Computed values

Within r2SCAN, Mg2ScO2(BO3) (Pbam) is found to have a mean atomic volume of 10.0 A^3/atom.